Simulation summary

Within r2SCAN+rVV10, BiPb$_6$Sb$_2$I$_3$ (C2/m) is found to have a Sb quadrupolar coupling magnitude of 63.4 MHz and a highest pure quadrupole resonance frequency of antimony of 19.0 MHz.
Within DFT-r2SCAN, CuRuTi$_4$ (P4/mmm) is found to have a Cu quadrupolar coupling magnitude of 23.8 MHz and a highest pure quadrupole resonance frequency of copper of 11.9 MHz.
BaCo2S3 (Cmcm) was studied in DFT-r2SCAN, where its Co quadrupolar coupling magnitude equals 33.4 MHz and its highest pure quadrupole resonance frequency of cobalt equals 7.04 MHz.
Within r2SCAN+rVV10, Hg$_2$Cs$_2$GeI$_4$ (I4/mmm) is found to have a Ge quadrupolar coupling magnitude of 20.6 MHz, a highest pure quadrupole resonance frequency of germanium of 3.43 MHz, a V$_{zz}$(I) of 29.4 ×10²¹ V/m², an iodine electric field gradient (EFG) asymmetry parameter of 0.02, an I quadrupolar coupling magnitude of 490 MHz and a highest pure quadrupole resonance frequency of iodine of 147 MHz.
Within DFT-r2SCAN, Ba$_4$GeBi (C2/c) is found to have a Bi quadrupolar coupling magnitude of 169 MHz and a highest pure quadrupole resonance frequency of bismuth of 27.6 MHz.
Within r2SCAN+rVV10, C$_{36}$H$_{26}$Cl$_2$N$_2$O$_8$ (P-1) is found to have a Cl quadrupolar coupling magnitude of 68.2 MHz and a highest pure quadrupole resonance frequency of chlorine of 34.2 MHz.
V$_2$Hf (I4/mmm) was studied in DFT-r2SCAN, where its V quadrupolar coupling magnitude equals 1.28 MHz and its highest pure quadrupole resonance frequency of vanadium equals 0.272 MHz.
TaVNiIr (Pmmm) was studied in DFT-r2SCAN, where its V quadrupolar coupling magnitude equals 2.42 MHz, its highest pure quadrupole resonance frequency of vanadium equals 0.517 MHz, its V$_{zz}$(Ni) equals -2.67 ×10²¹ V/m², its nickel electric field gradient (EFG) asymmetry parameter equals 0.26, its Ni quadrupolar coupling magnitude equals 10.5 MHz and its highest pure quadrupole resonance frequency of nickel equals 5.29 MHz.